MgCu2ZnO4 (space group C2, #5) by r2SCAN meta-GGA → unit cell volume 347.9 Å³, number of formula units Z 4, volume per atom 10.87 Å³